Computed values

- BaLaTe2 in R-3m: DFT-LDA volume 36 Å³ per atom
- monoclinic Sr2Zn2Ge in C2/m, monoclinic: r2SCAN meta-GGA volume 27 Å³ per atom
- tetragonal Ca2Au3Al4Ge in P-4m2, tetragonal: r2SCAN meta-GGA volume 20 Å³ per atom
- rhombohedral Mg2Pb2SnS5 in R3m, rhombohedral, at 2 GPa: r2SCAN meta-GGA volume 22 Å³ per atom
- RuSi0.5Sc0.5 in Pm-3m, cubic, random substitutional alloy: r2SCAN meta-GGA volume 14 Å³ per atom
- trigonal Sr3Au2Mg2P4 in P-3m1, trigonal: HSE06 hybrid DFT volume 23 Å³ per atom
- cubic Mn3Ge in Pm-3n, cubic: DFT (PBEsol) volume 11 Å³ per atom
- orthorhombic Th2O(PO4)2 in Cmce, orthorhombic: r2SCAN meta-GGA volume 17 Å³ per atom
- monoclinic Y2Zr3Rh4 in P21/c, monoclinic: r2SCAN meta-GGA volume 20 Å³ per atom
- triclinic Ga7AlSi8O28 in P1, triclinic: r2SCAN meta-GGA volume 11 Å³ per atom
- tetragonal La5AuGa4Al15 in I4mm, tetragonal: r2SCAN meta-GGA volume 21 Å³ per atom
- orthorhombic Cu2HgTe2 in Pmmn, orthorhombic: PET-OMat-S (machine-learned potential) volume 23 Å³ per atom